First-principles data

Q: What does r2SCAN with HSE06's shift give for Hf0.47Zr0.4Ti0.13O2 glass (remark: a learned potential made the glass)?
A: The calculated E_Tauc is 4.392 eV and the index of refraction at 633 nm is 2.211.

Task: estimate the DFT-r2SCAN result for Sc4RuCu [P4/mmm, No. 123].
Answer: Vzz(Ru) 7.51 ×10²¹ V/m², Ru quadrupolar asymmetry parameter ηQ 0.00, magnitude of the Ru quadrupole coupling constant 83.5 MHz, highest Ru NQR frequency 25.1 MHz and Vzz(Cu) 0.00 ×10²¹ V/m²